First-principles data

Crystal & Symmetry & Method & Result & experiment \\
\hline
Mg$_5$PtAu$_6$ & #71 & DFT-r2SCAN & energy above the convex hull 47 meV/atom; crystal binding energy relative to isolated atoms 3.45 eV atom⁻¹; total density of states (TDOS) at E$_F$ 0.26 per eV per atom; unrenormalized Sommerfeld coefficient γ$_0$ 7.4 mJ/(mol K²); mass density 12.15 g/cm^3; ΔH$_f$ (incl. SOC) -0.552 eV atom⁻¹ & - \\
DyMn2Ge2 & I4/mmm & DFT-r2SCAN & energy above the convex hull 0.0 meV/atom; total density of states (TDOS) at E$_F$ 0.50 per eV per atom; unrenormalized Sommerfeld coefficient γ$_0$ 5.85 mJ/(mol K²); mass density 7.72 g/cm^3; total magnetic moment μ$_{tot}$ excluding 4f electrons 0.00 μB per formula unit & - \\
Mg$_4$ZrAg & #123 & DFT-r2SCAN & energy above the convex hull 26 meV/atom; crystal binding energy relative to isolated atoms 2.64 eV atom⁻¹; total density of states (TDOS) at E$_F$ 0.46 per eV per atom; unrenormalized Sommerfeld coefficient γ$_0$ 6.48 mJ/(mol K²); mass density 3.96 g/cm^3 & - \\
NbAuB & #63 & DFT-r2SCAN & energy above the convex hull 66 meV/atom; crystal binding energy relative to isolated atoms 5.85 eV atom⁻¹; total density of states (TDOS) at E$_F$ 0.32 per eV per atom; unrenormalized Sommerfeld coefficient γ$_0$ 2.25 mJ/(mol K²); mass density 12.37 g/cm^3; ΔH$_f$ (incl. SOC) -0.513 eV atom⁻¹ & - \\
NbV3Mo4 & P4/mmm & DFT-r2SCAN & energy above the convex hull 28 meV/atom; crystal binding energy relative to isolated atoms 5.47 eV atom⁻¹; total density of states (TDOS) at E$_F$ 0.60 per eV per atom; unrenormalized Sommerfeld coefficient γ$_0$ 11.36 mJ/(mol K²); mass density 8.77 g/cm^3 & - \\
La2Cu3Ga5 & P-4m2 & DFT-r2SCAN & energy above the convex hull 18 meV/atom; crystal binding energy relative to isolated atoms 3.91 eV atom⁻¹; total density of states (TDOS) at E$_F$ 0.39 per eV per atom; unrenormalized Sommerfeld coefficient γ$_0$ 9.1 mJ/(mol K²); mass density 7.24 g/cm^3 & - \\
ScZrTiIn & #129 & DFT-r2SCAN & energy above the convex hull 97 meV/atom; crystal binding energy relative to isolated atoms 4.42 eV atom⁻¹; total density of states (TDOS) at E$_F$ 0.85 per eV per atom; unrenormalized Sommerfeld coefficient γ$_0$ 8.00 mJ/(mol K²); mass density 5.84 g/cm^3 & - \\
Sr3Au4Ga2 & C2/m & DFT-r2SCAN & energy above the convex hull 5 meV/atom; crystal binding energy relative to isolated atoms 3.49 eV atom⁻¹; total density of states (TDOS) at E$_F$ 0.53 per eV per atom; unrenormalized Sommerfeld coefficient γ$_0$ 11.25 mJ/(mol K²); mass density 8.91 g/cm^3; ΔH$_f$ (incl. SOC) -0.752 eV atom⁻¹ & - \\
Rb$_4$NaCd$_3$F$_{12}$ & #229 & DFT-r2SCAN & energy above the convex hull 0.0 meV/atom; crystal binding energy relative to isolated atoms 3.53 eV atom⁻¹; total density of states (TDOS) at E$_F$ 0.31 per eV per atom; unrenormalized Sommerfeld coefficient γ$_0$ 14.6 mJ/(mol K²); mass density 4.58 g/cm^3 & - \\
Li14Tc2N9 & P-3 & DFT-r2SCAN & energy above the convex hull 0.0 meV/atom; crystal binding energy relative to isolated atoms 3.76 eV atom⁻¹; total density of states (TDOS) at E$_F$ 0.27 per eV per atom; unrenormalized Sommerfeld coefficient γ$_0$ 16.0 mJ/(mol K²); mass density 2.76 g/cm^3 & - \\
Sr2FeTcO6 & I4/m & r2SCAN+U & energy above the convex hull 0.0 meV/atom; total density of states (TDOS) at E$_F$ 0.30 per eV per atom; unrenormalized Sommerfeld coefficient γ$_0$ 7.2 mJ/(mol K²); mass density 5.82 g/cm^3 & - \\
Fe$_3$IrPt$_2$ & #123 & DFT-r2SCAN & energy above the convex hull 1 meV/atom; crystal binding energy relative to isolated atoms 5.71 eV atom⁻¹; total density of states (TDOS) at E$_F$ 0.52 per eV per atom; unrenormalized Sommerfeld coefficient γ$_0$ 7.38 mJ/(mol K²); mass density 15.14 g/cm^3; ΔH$_f$ (incl. SOC) -0.281 eV atom⁻¹ & - \\
Y$_7$OsBr$_{12}$ & #148 & r2SCAN+rVV10 & energy above the convex hull 7 meV/atom; crystal binding energy relative to isolated atoms 4.64 eV atom⁻¹; total density of states (TDOS) at E$_F$ 0.20 per eV per atom; unrenormalized Sommerfeld coefficient γ$_0$ 9.4 mJ/(mol K²); mass density 4.79 g/cm^3; ΔH$_f$ (incl. SOC) -1.795 eV atom⁻¹ & - \\
SrMg2Pt & Cmcm & DFT-r2SCAN & energy above the convex hull 0.0 meV/atom; crystal binding energy relative to isolated atoms 3.37 eV atom⁻¹; total density of states (TDOS) at E$_F$ 0.54 per eV per atom; unrenormalized Sommerfeld coefficient γ$_0$ 5.08 mJ/(mol K²); mass density 5.52 g/cm^3; ΔH$_f$ (incl. SOC) -0.624 eV atom⁻¹ & - \\
Hf$_6$AuGa & #200 & DFT-r2SCAN & energy above the convex hull 82 meV/atom; crystal binding energy relative to isolated atoms 5.82 eV atom⁻¹; total density of states (TDOS) at E$_F$ 0.85 per eV per atom; unrenormalized Sommerfeld coefficient γ$_0$ 16.00 mJ/(mol K²); mass density 13.84 g/cm^3; ΔH$_f$ (incl. SOC) -0.279 eV atom⁻¹ & - \\
LiIrAl$_2$ & #225 & DFT-r2SCAN & energy above the convex hull 0.0 meV/atom; crystal binding energy relative to isolated atoms 4.75 eV atom⁻¹; total density of states (TDOS) at E$_F$ 0.37 per eV per atom; unrenormalized Sommerfeld coefficient γ$_0$ 3.52 mJ/(mol K²); mass density 7.78 g/cm^3; ΔH$_f$ (incl. SOC) -0.775 eV atom⁻¹ & - \\
PaCCl & #12 & r2SCAN+rVV10 & energy above the convex hull 0.0 meV/atom; crystal binding energy relative to isolated atoms 6.65 eV atom⁻¹; total density of states (TDOS) at E$_F$ 0.15 per eV per atom; unrenormalized Sommerfeld coefficient γ$_0$ 1.08 mJ/(mol K²); mass density 7.74 g/cm^3; ΔH$_f$ (incl. SOC) -1.365 eV atom⁻¹ & - \\
RhIr3 & Pm-3m & DFT-r2SCAN & energy above the convex hull 10 meV/atom; crystal binding energy relative to isolated atoms 6.71 eV atom⁻¹; total density of states (TDOS) at E$_F$ 0.95 per eV per atom; unrenormalized Sommerfeld coefficient γ$_0$ 8.96 mJ/(mol K²); mass density 20.05 g/cm^3; ΔH$_f$ (incl. SOC) -0.023 eV atom⁻¹ & - \\
americium triiodide (AmI$_3$) & #63 & r2SCAN+rVV10 & energy above the convex hull 0.0 meV/atom; crystal binding energy relative to isolated atoms 3.10 eV atom⁻¹; total density of states (TDOS) at E$_F$ 0.64 per eV per atom; unrenormalized Sommerfeld coefficient γ$_0$ 6.04 mJ/(mol K²); mass density 6.92 g/cm^3; ΔH$_f$ (incl. SOC) -1.360 eV atom⁻¹ & density = 6.95 g/cm³ (PuBr3 type) \\
TiTaCrRh & #216 & DFT-r2SCAN & energy above the convex hull 95 meV/atom; crystal binding energy relative to isolated atoms 5.72 eV atom⁻¹; total density of states (TDOS) at E$_F$ 0.28 per eV per atom; unrenormalized Sommerfeld coefficient γ$_0$ 2.68 mJ/(mol K²); mass density 10.85 g/cm^3; ΔH$_f$ (incl. SOC) -0.334 eV atom⁻¹ & - \\
KAgHgBr5 & C2/c & r2SCAN+rVV10 & energy above the convex hull 57 meV/atom; crystal binding energy relative to isolated atoms 2.31 eV atom⁻¹; total density of states (TDOS) at E$_F$ 0.23 per eV per atom; unrenormalized Sommerfeld coefficient γ$_0$ 4.32 mJ/(mol K²); mass density 4.80 g/cm^3; ΔH$_f$ (incl. SOC) -0.778 eV atom⁻¹ & - \\
SrRh$_2$SiP & #107 & DFT-r2SCAN & energy above the convex hull 30 meV/atom; crystal binding energy relative to isolated atoms 5.16 eV atom⁻¹; total density of states (TDOS) at E$_F$ 0.49 per eV per atom; unrenormalized Sommerfeld coefficient γ$_0$ 5.80 mJ/(mol K²); mass density 6.68 g/cm^3 & - \\
ZrNb$_2$Mn$_3$ & #123 & DFT-r2SCAN & energy above the convex hull 148 meV/atom; crystal binding energy relative to isolated atoms 4.65 eV atom⁻¹; total density of states (TDOS) at E$_F$ 0.87 per eV per atom; unrenormalized Sommerfeld coefficient γ$_0$ 12.24 mJ/(mol K²); mass density 7.35 g/cm^3 & - \\
Ni$_2$MnSe$_6$ & #12 & r2SCAN+rVV10 & energy above the convex hull 35 meV/atom; crystal binding energy relative to isolated atoms 3.70 eV atom⁻¹; total density of states (TDOS) at E$_F$ 0.29 per eV per atom; unrenormalized Sommerfeld coefficient γ$_0$ 6.21 mJ/(mol K²); mass density 5.98 g/cm^3 & - \\